{"formula": "Al3CuNi4", "sg": "Pmmm", "xc": "SG4", "volume of the conventional unit cell (8 atoms) [Å³]": 92.09}
{"formula": "ZnCo4Fe", "sg": "C2/m", "xc": "MACE-MPA-0 (machine-learned potential)", "volume of the conventional unit cell (Z = 2) [Å³]": 139.5, "volume per atom [Å³]": 11.62}